r2SCAN gives Mg2Ni4Si3 (Cmce, orthorhombic) an electric field gradient Vzz at Mg of -0.63 ×10²¹ V/m², an asymmetry parameter η of the Mg EFG tensor of 0.97, a magnitude of CQ(Mg) of 3.01 MHz and a highest zero-field quadrupole resonance frequency of the Mg nuclei of 0.800 MHz.

r2SCAN gives HfCoGa (P-62m) an electric field gradient Vzz at Hf of 9.72 ×10²¹ V/m², an asymmetry parameter η of the Hf EFG tensor of 0.16, a magnitude of CQ(Hf) of 792 MHz, a highest zero-field quadrupole resonance frequency of the Hf nuclei of 169 MHz, an electric field gradient Vzz at Ga of 4.21 ×10²¹ V/m² and an asymmetry parameter η of the Ga EFG tensor of 0.33.

r2SCAN predicts that Ti5Sn2N3 (R-3m, rhombohedral) has an electric field gradient Vzz at Sn of -26.8 ×10²¹ V/m² and an asymmetry parameter η of the Sn EFG tensor of 0.00.

r²SCAN+rVV10 gives BaAg2AuBr8 (P-1, triclinic) an electric field gradient Vzz at Ba of 8.38 ×10²¹ V/m², an asymmetry parameter η of the Ba EFG tensor of 0.74, a magnitude of CQ(Ba) of 47.8 MHz and a highest zero-field quadrupole resonance frequency of the Ba nuclei of 26.0 MHz.